DFT results

## Ge0.625Rh0.375Se [No. 62], substitutionally disordered alloy
r2SCAN+rVV10 results
remark: The cell didn't keep the structure that is given, since its atoms moved up to 0.9 Å from their sites, so its values are those of a distorted form
volume: 20.1 Å³/atom

## Tl2PtBr4Cl2 [I4/mmm]
r2SCAN+SOC results
volume: 29.2 Å³/atom

## Ni2O4Pd [No. 65]
r2SCAN+rVV10 results
volume: 10.4 Å³/atom

## CaS3V2 [No. 167]
r2SCAN results
volume: 18.2 Å³/atom

## SrCaO2 [I41/amd], +1.5% uniaxial strain along [110]
r2SCAN+D3(BJ)-ATM results
volume: 15.5 Å³/atom

## CdCu2SnTe4 [No. 121], +2% uniaxial strain along [110]
vdW-DF2 results
volume: 34.7 Å³/atom

## CaCo2PSi [No. 107]
LDA results
volume: 13.5 Å³/atom

## Ra3SeSi3Sn [No. 9]
r2SCAN+rVV10 results
volume: 34.1 Å³/atom

## Ta6NbAl [Pm-3]
r2SCAN results
volume: 17.9 Å³/atom

## HfS2Se4Sn2 [No. 8], +1.6% uniaxial strain along [010]
rev-vdW-DF2 results
volume: 25.3 Å³/atom

## Ir11La2Nd2 [No. 164]
r2SCAN results
volume: 18.6 Å³/atom

## AlInSe2Te2Zn [No. 1]
r2SCAN+rVV10 results
volume: 28.5 Å³/atom